First-principles data

Compound; Space group; Method; Volume of the conventional unit cell [Å³]; Number of atoms in the cell
CdCa₂PSb; Cmc2₁; PBEsol; 518.8; 20